{"formula": "FeNi2O4", "sg": "Fd-3m", "xc": "r2SCAN+U", "energy above hull [meV/atom]": 14, "states at Fermi level [per eV per atom]": 0.37, "unenhanced Sommerfeld coefficient [mJ/(mol K²)]": 6.16, "density [g/cm³]": 5.60}